Calculated properties

r2SCAN with HSE06 band edges gives a N-for-O substitution in scheelite-type ScVO4 [I41/a] (remark: further charges may be stable) a (+3/+1) charge transition level above the VBM of 1.72 eV, a (+3/+1) charge transition level below the CBM of 2.26 eV, a (+1/-1) charge transition level above the VBM of 1.90 eV and a (+1/-1) charge transition level below the CBM of 2.08 eV.
HSE06 predicts that a F-for-S substitution in CuGaTeS [Cc] has a (+1/-1) charge transition level above the VBM of 0.86 eV and a (+1/-1) charge transition level below the CBM of 0.76 eV.
HSE06 gives Ho on Sr's site in Sr2GaSiP [P21/m] (site 2e at 0.23 0.25 0.96) (remark: further charges may be stable; 4f levels left out) a (+1/0) charge transition level above the VBM of 0.43 eV and a (+1/0) charge transition level below the CBM of 0.01 eV.
HSE06 predicts that a native Sn interstitial in MgSn2O5 [Cmcm] (remark: further charges may be stable) has a (+2/+1) charge transition level above the VBM of 3.41 eV, a (+2/+1) charge transition level below the CBM of 0.19 eV, a (+1/0) charge transition level above the VBM of 3.55 eV and a (+1/0) charge transition level below the CBM of 0.05 eV.
HSE06 gives a Mg-for-Li substitution in Li2CaGeO4 [I-42m] a (+1/-1) charge transition level above the VBM of 5.39 eV and a (+1/-1) charge transition level below the CBM of 0.78 eV.
r2SCAN with HSE06 band edges predicts that Ti on Ta's site in CaAlTaO5 [C2/c] has a (+2/+1) charge transition level above the VBM of 0.96 eV, a (+2/+1) charge transition level below the CBM of 4.59 eV, a (+1/-1) charge transition level above the VBM of 1.19 eV, a (+1/-1) charge transition level below the CBM of 4.35 eV, a (-1/-2) charge transition level above the VBM of 5.20 eV and a (-1/-2) charge transition level below the CBM of 0.35 eV.
r2SCAN with HSE06 band edges predicts that a N-for-O substitution in GaAlO3 [Pna21] (4a position with (x, y, z) = (0.02, 0.68, 0.06)) has a (+1/0) charge transition level above the VBM of 1.35 eV, a (+1/0) charge transition level below the CBM of 3.93 eV, a (0/-1) charge transition level above the VBM of 2.09 eV and a (0/-1) charge transition level below the CBM of 3.20 eV.
HSE06 gives a Te monovacancy in AgCuAl2Te4 [I-4] a (+2/0) charge transition level above the VBM of 0.32 eV, a (+2/0) charge transition level below the CBM of 1.80 eV, a (0/-1) charge transition level above the VBM of 1.18 eV, a (0/-1) charge transition level below the CBM of 0.94 eV, a (-1/-2) charge transition level above the VBM of 1.59 eV and a (-1/-2) charge transition level below the CBM of 0.53 eV.